Simulation summary

crystal  symmetry  system  functional  remark  result  experiment
orthorhombic lanthanum gold silicide La$_{5}$Au$_{2}$Si$_{2}$  Cmce  -  r²SCAN  -  energy above hull 36 meV/atom; cohesive energy 4.74 eV/atom; states at Fermi level 0.86 per eV per atom; unenhanced Sommerfeld coefficient 18.36 mJ/(mol K²); density 7.43 g/cm³; formation energy with spin-orbit coupling -0.776 eV/atom  -
CoIrGa2  P4/mmm  -  r²SCAN  -  energy above hull 78 meV/atom; cohesive energy 4.68 eV/atom; states at Fermi level 0.20 per eV per atom; unenhanced Sommerfeld coefficient 1.88 mJ/(mol K²); density 12.41 g/cm³; formation energy with spin-orbit coupling -0.284 eV/atom  -
rhombohedral barium aluminum tantalum oxide Ba$_{2}$AlTaO$_{6}$  R$\bar{3}$m  -  r²SCAN  -  isochoric heat capacity (50 K) 38 J/(mol K); isochoric heat capacity (100 K) 89 J/(mol K); isochoric heat capacity (200 K) 158 J/(mol K); isochoric heat capacity (298 K) 195 J/(mol K); isochoric heat capacity (600 K) 233 J/(mol K); isochoric heat capacity (1000 K) 243 J/(mol K)  -
orthorhombic Al$_{2}$TeO$_{6}$  Pnma  -  r2SCAN, harmonic  -  ratio of the lowest phonon gap's upper edge to its lower (1 if there is no gap) by r2SCAN 1; zero-point energy by r2SCAN 88.5 meV per atom; vibrational entropy at 298 K by r2SCAN 108.0 J/(mol K)  -
orthorhombic thallium plutonium oxide Tl$_{3}$Pu$_{2}$O$_{7}$  Cmmm  -  r2SCAN+rVV10  -  energy above hull 156 meV/atom; cohesive energy 4.92 eV/atom; states at Fermi level 0.30 per eV per atom; unenhanced Sommerfeld coefficient 8.4 mJ/(mol K²); density 10.03 g/cm³; formation energy with spin-orbit coupling -2.083 eV/atom  -
orthorhombic Sc-Bi compound Sc$_{5}$Bi$_{2}$  Cmcm  -  r²SCAN  -  energy above hull 16 meV/atom; cohesive energy 4.08 eV/atom; states at Fermi level 0.85 per eV per atom; unenhanced Sommerfeld coefficient 14.00 mJ/(mol K²); density 6.19 g/cm³; formation energy with spin-orbit coupling -0.522 eV/atom  -
orthorhombic zirconium gold antimonide ZrAuSb$_{2}$  Amm2  -  r²SCAN  -  energy above hull 53 meV/atom; cohesive energy 4.01 eV/atom; states at Fermi level 0.59 per eV per atom; unenhanced Sommerfeld coefficient 5.52 mJ/(mol K²); density 9.58 g/cm³; formation energy with spin-orbit coupling -0.462 eV/atom  -
Te$_{45}$Sb$_{25}$S$_{25}$As$_{5}$ glass  -  -  r2SCAN+rVV10  a learned potential made the glass  vibrational entropy at 300 K 5.44 k_B per atom; zero-point energy 23.0 meV/atom  -
Cm2SeS  R-3m  -  r²SCAN  -  energy above hull 0.0 meV/atom; cohesive energy 5.29 eV/atom; states at Fermi level 0.39 per eV per atom; unenhanced Sommerfeld coefficient 1.11 ×10⁻⁴ k_B/K per atom; density 10.57 g/cm³; net moment 0.00 μB per formula unit  -
orthorhombic Sc-Pd-Al compound ScPd$_{2}$Al$_{4}$  Pnma  -  r²SCAN  -  energy above hull 45 meV/atom; cohesive energy 4.54 eV/atom; states at Fermi level 0.40 per eV per atom; unenhanced Sommerfeld coefficient 6.51 mJ/(mol K²); density 5.24 g/cm³  -
monoclinic Ho$_{2}$MgGeO$_{6}$  P2$_{1}$/c  -  a learned potential, harmonic, at constant volume, without any electrons' part, on a structure that the potential relaxed and DFT didn't  -  harmonic heat capacity at 298 K by a learned potential 188 J/(mol K)  -
Ca2YMgO  P4/mmm  -  r²SCAN  -  energy above hull 89 meV/atom; cohesive energy 3.81 eV/atom; states at Fermi level 0.39 per eV per atom; unenhanced Sommerfeld coefficient 4.60 mJ/(mol K²); density 2.88 g/cm³  -
Pb2SrS3  P-3m1  -  r²SCAN  -  lowest optical phonon at the zone centre (negative if imaginary) 41.09 cm⁻¹; mean linear thermal expansion coefficient at 300 K 19.81 10⁻⁶/K; thermal expansion coefficient across the c axis at 300 K 21.68 10⁻⁶/K; thermal expansion coefficient along the c axis at 300 K 16.07 10⁻⁶/K; mean Grüneisen parameter at 300 K 2.276; heat capacity at constant pressure at 300 K 149.88 J/(mol K)  -
monoclinic cesium lithium chromium telluride CsLiCrTe$_{3}$  P2$_{1}$/m  -  r2SCAN+rVV10  -  energy above hull 70 meV/atom; cohesive energy 3.07 eV/atom; states at Fermi level 0.23 per eV per atom; unenhanced Sommerfeld coefficient 3.30 mJ/(mol K²); density 5.11 g/cm³; formation energy with spin-orbit coupling -0.799 eV/atom  -
PtPdNi2  R-3m  (11-20) surface, 6.7 Å film  PBEsol+DMFT  -  electronic heat capacity coefficient γ 57.36 mJ/(mol K²)  -
BaYCo4P4  P4/mmm  -  r²SCAN  -  energy above hull 15 meV/atom; cohesive energy 4.79 eV/atom; states at Fermi level 0.45 per eV per atom; unenhanced Sommerfeld coefficient 10.5 mJ/(mol K²); density 6.12 g/cm³  -
rhombohedral Mg-Ag-Zn compound Mg$_{2}$Ag$_{2}$Zn$_{15}$  R$\bar{3}$m  -  r²SCAN  -  energy above hull 36 meV/atom; cohesive energy 1.68 eV/atom; states at Fermi level 0.25 per eV per atom; unenhanced Sommerfeld coefficient 11.4 mJ/(mol K²); density 7.02 g/cm³  -
tetragonal Zr-Ag compound Zr$_{3}$Ag$_{2}$  I4/mmm  -  r²SCAN  -  energy above hull 62 meV/atom; cohesive energy 4.61 eV/atom; states at Fermi level 0.68 per eV per atom; unenhanced Sommerfeld coefficient 8.05 mJ/(mol K²); density 7.83 g/cm³  -
rhombohedral hafnium aluminum carbide Hf$_{2}$AlC  R$\bar{3}$m  -  r²SCAN  -  energy above hull 62 meV/atom; cohesive energy 6.71 eV/atom; states at Fermi level 0.24 per eV per atom; unenhanced Sommerfeld coefficient 2.32 mJ/(mol K²); density 9.95 g/cm³; formation energy with spin-orbit coupling -0.734 eV/atom  Hf2AlC (P63/mmc): density 9.94 g/cm³ (theoretical density from lattice parameters)
orthorhombic Cr-Co compound CrCo$_{2}$  Cmcm  (001) face, film 3.9 angstroms in thickness  PBEsol+DMFT  -  electronic heat capacity coefficient γ 13.224 mJ/(mol K²)  -
monoclinic Mg-Pt-Ag compound Mg$_{8}$Pt$_{2}$Ag  C2/m  -  r²SCAN  -  energy above hull 89 meV/atom; cohesive energy 2.94 eV/atom; states at Fermi level 0.33 per eV per atom; unenhanced Sommerfeld coefficient 8.6 mJ/(mol K²); density 5.15 g/cm³; formation energy with spin-orbit coupling -0.391 eV/atom  -
monoclinic MnPS$_{3}$  C2/m  -  r2SCAN+rVV10  -  vibrational entropy (50 K) 11.5 J/(mol K); vibrational entropy (100 K) 39.5 J/(mol K); vibrational entropy (200 K) 92.0 J/(mol K); vibrational entropy (298 K) 132.0 J/(mol K); vibrational entropy (600 K) 212.0 J/(mol K); vibrational entropy (1000 K) 274.0 J/(mol K)  -
orthorhombic Mg$_{2}$GaSbN$_{4}$  Pmn2$_{1}$  -  r²SCAN  -  isochoric heat capacity (50 K) 14.4 J/(mol K); isochoric heat capacity (100 K) 48.0 J/(mol K); isochoric heat capacity (200 K) 105.6 J/(mol K); isochoric heat capacity (298 K) 141.6 J/(mol K); isochoric heat capacity (600 K) 181.6 J/(mol K); isochoric heat capacity (1000 K) 192.8 J/(mol K)  -
hexagonal Ti-Sn compound Ti$_{2}$Sn  P$\bar{6}$2m  -  PBEsol+DMFT  -  electronic heat capacity coefficient γ 11.802 mJ/(mol K²)  -
orthorhombic Ca-Mg-Sn compound Ca$_{8}$Mg$_{2}$Sn  Immm  -  r²SCAN  -  energy above hull 94 meV/atom; cohesive energy 2.27 eV/atom; states at Fermi level 0.66 per eV per atom; unenhanced Sommerfeld coefficient 17.2 mJ/(mol K²); density 2.06 g/cm³; formation energy with spin-orbit coupling -0.151 eV/atom  -
orthorhombic vanadium chromium boride VCrB  Pnma  -  r²SCAN  -  energy above hull 117 meV/atom; cohesive energy 5.28 eV/atom; states at Fermi level 0.42 per eV per atom; unenhanced Sommerfeld coefficient 2.97 mJ/(mol K²); density 6.39 g/cm³  -
CoCu2In2  P3m1  on the lattice of CoAu2In2  PBEsol+DMFT  -  electronic heat capacity coefficient γ 22.275 mJ/(mol K²)  -
tetragonal Pt-Al-Sn compound Pt$_{9}$Al$_{2}$Sn  P4/mmm  -  r²SCAN  -  energy above hull 7 meV/atom; cohesive energy 5.75 eV/atom; states at Fermi level 0.54 per eV per atom; unenhanced Sommerfeld coefficient 15.2 mJ/(mol K²); density 17.51 g/cm³; formation energy with spin-orbit coupling -0.587 eV/atom  -
TiNiAuAl  F-43m  -  r²SCAN  -  energy above hull 105 meV/atom; cohesive energy 4.57 eV/atom; states at Fermi level 0.60 per eV per atom; unenhanced Sommerfeld coefficient 5.64 mJ/(mol K²); density 9.42 g/cm³; formation energy with spin-orbit coupling -0.505 eV/atom  -
tetragonal samarium nickel oxide Sm$_{2}$NiO$_{4}$  P4$_{2}$/ncm  element: O  a learned potential, harmonic, on a structure that the potential relaxed and DFT didn't  -  ratio of the lowest phonon gap's upper edge to its lower (1 if there is no gap) by a learned potential 1.04; zero-point energy by a learned potential 54.2 meV per atom; vibrational entropy at 298 K by a learned potential 167.3 J/(mol K); mean frequency of O's vibrations by a learned potential 379 cm⁻¹; root-mean-square displacement of O along one axis at 298 K by a learned potential 0.093 Å  -
rhombohedral Y$_{8}$CP$_{3}$Se$_{4}$  R$\bar{3}$m  -  r²SCAN  -  energy above hull 10 meV/atom; cohesive energy 5.68 eV/atom; states at Fermi level 0.31 per eV per atom; unenhanced Sommerfeld coefficient 11.5 mJ/(mol K²); density 5.18 g/cm³  -
orthorhombic Cr-Mn compound Cr$_{3}$Mn  Cmcm  -  PBEsol+DMFT  -  electronic heat capacity coefficient γ 14.752 mJ/(mol K²)  -